formula & symmetry & system & expt. & functional & result \\
\hline
Al3GaN3As & P3m1, #156 & - & - & PET-OMAD-S (machine-learned potential) & lowest optical phonon at the zone centre (negative if imaginary) 82.53 cm⁻¹ \\
NbZrAs & I4/mmm, #139 & biaxial ε∥ = -0.8%, (001) plane & - & PET-OMAD-S (machine-learned potential) & lowest optical phonon at the zone centre (negative if imaginary) 96.76 cm⁻¹ \\
Gd3O & P6_322, #182 & - & - & GGA-PBEsol & lowest optical phonon at the zone centre (negative if imaginary) 66.82 cm⁻¹ \\
CuScMgTe3 & P2_1/m, #11 & - & - & PET-OMat-S (machine-learned potential) & lowest optical phonon at the zone centre (negative if imaginary) 27.86 cm⁻¹ \\
rock-salt InAs & - & biaxial ε∥ = -2%, (001) plane & - & r²SCAN & lowest optical phonon at the zone centre (negative if imaginary) 90.33 cm⁻¹ \\
hexagonal Mn3Ge & - & -0.75% axial strain in the [0001] direction & - & MACE-MPA-0 (machine-learned potential) & lowest optical phonon at the zone centre (negative if imaginary) 81.87 cm⁻¹ \\
CO2 phase III & - & P = 6 GPa & - & BEEF-vdW & lowest optical phonon at the zone centre (negative if imaginary) 92.80 cm⁻¹ \\
Au2Pt3 & P-3m1, #164 & - & - & EAM (force field) & lowest optical phonon at the zone centre (negative if imaginary) 39.50 cm⁻¹ \\
AlB2As3 & P3m1, #156 & - & - & r²SCAN & lowest optical phonon at the zone centre (negative if imaginary) 83.31 cm⁻¹ \\
InGaS2Se & Cm & - & - & GGA-PBEsol & lowest optical phonon at the zone centre (negative if imaginary) 29.02 cm⁻¹ \\
AlMg2AgTe4 & I-42m, #121 & P = 1.5 GPa & - & HSEsol & lowest optical phonon at the zone centre (negative if imaginary) 35.93 cm⁻¹ \\
Ca4Bi6O13 & Amm2 & - & - & GGA-PBEsol & lowest optical phonon at the zone centre (negative if imaginary) 48.28 cm⁻¹; mean electronic relative permittivity 5.620; long-wavelength refractive index (mean over directions) 2.371 \\
Sr3Al2O6 & I4/mmm & - & - & r²SCAN & lowest optical phonon at the zone centre (negative if imaginary) 100.3 cm⁻¹; mean lattice thermal conductivity at 300 K 8.779 W/(m K); lattice thermal conductivity across the c axis at 300 K 9.917 W/(m K); lattice thermal conductivity along the c axis at 300 K 6.505 W/(m K); mean lattice thermal conductivity at 300 K with a single isotope of each element 8.808 W/(m K) \\
Ga7As5Sb2 & I-4m2, #119 & - & - & GFN1-xTB (tight binding) & lowest optical phonon at the zone centre (negative if imaginary) 28.75 cm⁻¹ \\
Au2Pt2Mo & P-3m1, #164 & +2% axial strain in the [1-100] direction & - & MACE-MPA-0 (machine-learned potential) & lowest optical phonon at the zone centre (negative if imaginary) 23.78 cm⁻¹ \\
CoSbS & Pmn2_1, #31 & same cell size and shape as CoAsS & - & PET-OMat-S (machine-learned potential) & lowest optical phonon at the zone centre (negative if imaginary) 109.9 cm⁻¹ \\
ZnNiPdCa2 & Imm2, #44 & - & - & HSE06 & lowest optical phonon at the zone centre (negative if imaginary) 103.2 cm⁻¹ \\
alpha-MgCl2 & - & - & - & LDA & lowest optical phonon at the zone centre (negative if imaginary) 164.3 cm⁻¹ \\
ZnS & R3m, #160 & same cell size and shape as ZnSe & unstrained ZnS (phase not stated): refractive index 2.36 (Ag-activated scintillator); unstrained ZnS (wurtzite, P63mc): size of the birefringence 0.004 (single crystal, at 1400 nm); unstrained ZnS (zincblende, F-43m): electronic permittivity 5 & GGA-PBEsol & lowest optical phonon at the zone centre (negative if imaginary) 68.63 cm⁻¹; mean electronic relative permittivity 6.223; long-wavelength refractive index (mean over directions) 2.494; birefringence (extraordinary less ordinary index) 0.014 \\
Al2GaIn3N6 & P3m1, #156 & - & - & PET-OMAD-S (machine-learned potential) & lowest optical phonon at the zone centre (negative if imaginary) 52.66 cm⁻¹ \\
WNb2CN2 & Amm2, #38 & - & - & PET-OMat-S (machine-learned potential) & lowest optical phonon at the zone centre (negative if imaginary) 154.1 cm⁻¹ \\
ordered In0.2Ga0.8As0.8Sb0.2 & Imm2, #44 & - & - & GGA-PBEsol & lowest optical phonon at the zone centre (negative if imaginary) 45.93 cm⁻¹; mean lattice thermal conductivity at 300 K 15.46 W/(m K); mean lattice thermal conductivity at 300 K with a single isotope of each element 15.62 W/(m K) \\
Mg3HgS4 & P-43m & - & - & PBEsol+D3(BJ) & lowest optical phonon at the zone centre (negative if imaginary) 47.93 cm⁻¹ \\
Zn5S2SeTe2 & Cm & -1% biaxial strain in the (001) plane & - & r²SCAN & lowest optical phonon at the zone centre (negative if imaginary) 51.21 cm⁻¹ \\